We ran HSE06 with spin–orbit coupling on n-type conduction in chalcopyrite AgInSe2 in #122 and found that its Seebeck coefficient at 900 K (doping 1e+18 per cm³) is -352 μV/K, its Seebeck coefficient at 900 K (doping 1e+19 per cm³) is -174 μV/K and its Seebeck coefficient at 900 K (doping 1e+20 per cm³) is -62 μV/K.
We ran r2SCAN with spin–orbit coupling on n-type conduction in tetragonal MgIn2SnAs4 in #121 (remark: The undoped crystal's own electrons and holes change the coefficient by 10 μV/K or more up to 10¹⁸ per cm³ at 900 K, and the second set's often at heavier doping and lower temperature too. Those values hang on the gap, and on giving electrons and holes the same relaxation time. r2SCAN usually makes a gap too narrow. HSE06 gives these bands a gap of 0.85 eV) and found that its Seebeck coefficient at 900 K (doping 1e+18 per cm³) is -261 μV/K and its Seebeck coefficient at 900 K (doping 1e+19 per cm³) is -132 μV/K.
We ran r2SCAN with spin–orbit coupling on p-type carriers in cubic Zr3SnO8 in #215 and found that its Seebeck coefficient at 900 K (doping 1e+18 per cm³) is 905 μV/K, its Seebeck coefficient at 900 K (doping 1e+19 per cm³) is 706 μV/K, its Seebeck coefficient at 900 K (doping 1e+20 per cm³) is 508 μV/K and its Seebeck coefficient at 900 K (doping 1e+21 per cm³) is 308 μV/K.
When electrons in AgGaTeSe in Cc is calculated with HSE06 with spin–orbit coupling, the Seebeck coefficient at 900 K (doping 1e+18 per cm³) is -364 μV/K, the Seebeck coefficient at 900 K (doping 1e+19 per cm³) is -181 μV/K and the Seebeck coefficient at 900 K (doping 1e+20 per cm³) is -68 μV/K.
We ran HSE06 with spin–orbit coupling on n-type conduction in cubic Sc2GeSe4 in #227 and found that its Seebeck coefficient at 900 K (doping 1e+18 per cm³) is -566 μV/K, its Seebeck coefficient at 900 K (doping 1e+19 per cm³) is -565 μV/K, its Seebeck coefficient at 900 K (doping 1e+20 per cm³) is -370 μV/K and its Seebeck coefficient at 900 K (doping 1e+21 per cm³) is -177 μV/K.
We ran HSE06 with spin–orbit coupling on p-type carriers in rhombohedral CaSb2Te4 in #166 and found that its Seebeck coefficient at 900 K (doping 1e+19 per cm³) is 334 μV/K, its Seebeck coefficient at 900 K (doping 1e+20 per cm³) is 178 μV/K and its Seebeck coefficient at 900 K (doping 1e+21 per cm³) is 88 μV/K.
When n-type conduction in tetradymite-type Bi2TeSe2 is calculated with HSE06 with spin–orbit coupling, the Seebeck coefficient at 900 K (doping 1e+19 per cm³) is -114 μV/K and the Seebeck coefficient at 900 K (doping 1e+20 per cm³) is -112 μV/K.
We ran r2SCAN with spin–orbit coupling on electrons in Ca2V2O7 in P-1 (remark: The electrons are so heavy that they may hop rather than move in bands, which the calculation assumes) and found that its Seebeck coefficient at 900 K (doping 1e+18 per cm³) is -880 μV/K, its Seebeck coefficient at 900 K (doping 1e+19 per cm³) is -681 μV/K, its Seebeck coefficient at 900 K (doping 1e+20 per cm³) is -483 μV/K and its Seebeck coefficient at 900 K (doping 1e+21 per cm³) is -285 μV/K.
When n-type conduction in triclinic ZnGa2Te3S in #1 is calculated with r2SCAN with spin–orbit coupling, the Seebeck coefficient at 900 K (doping 1e+18 per cm³) is -512 μV/K, the Seebeck coefficient at 900 K (doping 1e+19 per cm³) is -322 μV/K, the Seebeck coefficient at 900 K (doping 1e+20 per cm³) is -180 μV/K and the Seebeck coefficient at 900 K (doping 1e+21 per cm³) is -96 μV/K.
When p-type carriers in trigonal ScAl2F9 in #164 is calculated with r2SCAN with spin–orbit coupling, the Seebeck coefficient at 900 K (doping 1e+18 per cm³) is 891 μV/K, the Seebeck coefficient at 900 K (doping 1e+19 per cm³) is 692 μV/K, the Seebeck coefficient at 900 K (doping 1e+20 per cm³) is 494 μV/K and the Seebeck coefficient at 900 K (doping 1e+21 per cm³) is 295 μV/K.
We ran r2SCAN with spin–orbit coupling on holes in W2NiB2 in Immm (remark: The undoped crystal's own electrons and holes change the coefficient by 10 μV/K or more up to 10²¹ per cm³ at 300 K, up to 10²¹ at 600 K and up to 10²¹ at 900 K, and the second set's often at heavier doping and lower temperature too. Those values hang on the overlap, and on giving electrons and holes the same relaxation time. r2SCAN can close a real gap. HSE06 gives these bands no gap) and found that its Seebeck coefficient at 900 K (doping 1e+18 per cm³) is 15 μV/K, its Seebeck coefficient at 900 K (doping 1e+19 per cm³) is 15 μV/K, its Seebeck coefficient at 900 K (doping 1e+20 per cm³) is 17 μV/K and its Seebeck coefficient at 900 K (doping 1e+21 per cm³) is 32 μV/K.
When p-type carriers in orthorhombic SrGa4O7 in #31 is calculated with HSE06 with spin–orbit coupling, the Seebeck coefficient at 900 K (doping 1e+18 per cm³) is 817 μV/K, the Seebeck coefficient at 900 K (doping 1e+19 per cm³) is 619 μV/K, the Seebeck coefficient at 900 K (doping 1e+20 per cm³) is 420 μV/K and the Seebeck coefficient at 900 K (doping 1e+21 per cm³) is 221 μV/K.
We ran HSE06 with spin–orbit coupling on n-type conduction in trigonal AgAsSeO6 in #149 and found that its Seebeck coefficient at 900 K (doping 1e+18 per cm³) is -520 μV/K, its Seebeck coefficient at 900 K (doping 1e+19 per cm³) is -324 μV/K and its Seebeck coefficient at 900 K (doping 1e+20 per cm³) is -145 μV/K.
When holes in A-type Pr2O3 in P-3m1 is calculated with r2SCAN with spin–orbit coupling, the Seebeck coefficient at 900 K (doping 1e+18 per cm³) is 907 μV/K, the Seebeck coefficient at 900 K (doping 1e+19 per cm³) is 709 μV/K, the Seebeck coefficient at 900 K (doping 1e+20 per cm³) is 510 μV/K and the Seebeck coefficient at 900 K (doping 1e+21 per cm³) is 314 μV/K.
We ran r2SCAN with spin–orbit coupling on electrons in SrMg2Ga2N4 in Cm and found that its Seebeck coefficient at 900 K (doping 1e+18 per cm³) is -449 μV/K, its Seebeck coefficient at 900 K (doping 1e+19 per cm³) is -256 μV/K and its Seebeck coefficient at 900 K (doping 1e+20 per cm³) is -98 μV/K.
When n-type conduction in monoclinic BiTeS in #12 is calculated with HSE06 with spin–orbit coupling, the Seebeck coefficient at 900 K (doping 1e+18 per cm³) is -142 μV/K, the Seebeck coefficient at 900 K (doping 1e+19 per cm³) is -147 μV/K, the Seebeck coefficient at 900 K (doping 1e+20 per cm³) is -164 μV/K and the Seebeck coefficient at 900 K (doping 1e+21 per cm³) is -42 μV/K.